Computed values

| Compound | Space group | Functional | Superconducting temperature by anisotropic Eliashberg theory [K] |
|---|---|---|---|
| AuLiGe | P6₃/mmc, no. 194 | anisotropic Eliashberg theory in PBEsol | 3.1 |
| ZrMoP | P4/nmm | anisotropic Eliashberg theory in PBEsol | 2.8 |